crystal & symmetry & system & theory & result & experiment \\
\hline
orthorhombic W$_{2}$NbTaS$_{8}$ & Pmm2, #25 & - & r2SCAN+rVV10 & unscreened Drude ħω_p 2.12 eV; lowest bare plasma energy over all polarisations 0.46 eV; lowest plasmon excitation energy 0.98 eV; width of the transparency window above the plasmon 0.00 eV; total solar absorptance of an opaque surface 69 %; visible light transmittance of a 10 nm film 64 % & - \\
cubic FeZr & Pm$\bar{3}$m, #221 & - & r2SCAN & zirconium 4d occupation number per atom 3.2; occupied Zr 4d band center relative to the Fermi level -2.09 eV; iron 3d occupation number per atom 6.9; occupied Fe 3d band center relative to the Fermi level -1.56 eV & - \\
wurtzite InN & - & - & GW (G0W0@HSE06) & computed min. direct gap 0.90 eV; quasiparticle weight at the valence band maximum 0.73; Z$_{CBM}$ 0.78 & band gap = 0.7 eV (wurtzite, 298 K, approximate) \\
cubic ZnTe(110)/cubic GaP(110) & - & - & r2SCAN+rVV10 with HSE06 band edges & valence band discontinuity ΔE$_{v}$ (positive if higher in the film) 0.22 eV; conduction band discontinuity ΔE$_{c}$ (positive if higher in the film) 0.04 eV & - \\
monoclinic IrLu$_{3}$O$_{7}$ & P2$_{1}$/m, #11 & - & r2SCAN & Pugh's ratio B/G 1.87; longitudinal acoustic velocity 5.30 km/s; shear-wave speed c$_{s}$ 2.96 km/s; v$_{m}$ 3.30 km/s; Θ$_{D}$ 426 K; amorphous limit of the lattice thermal conductivity 1.2 W/(m K) & - \\
monoclinic GeSeS & P2$_{1}$/c, #14 & neutral sulfur monovacancy, sulfur-rich environment & r2SCAN+rVV10 & ΔE$_{f}$ without atomic relaxation 2.28 eV; net magnetic moment change Δμ 0.0 Bohr magnetons & - \\
orthorhombic Sc$_{7}$SiS$_{5}$ & Cmcm, #63 & - & r2SCAN & V$_{zz}$(Si) 2.23 ×10²¹ V/m²; silicon electric field gradient (EFG) asymmetry parameter 0.83 & - \\
rhombohedral Hg$_{2}$Zn$_{2}$STe$_{3}$ & R3m, #160 & - & r2SCAN & ΔH$_{f}$ -0.39 eV per atom & - \\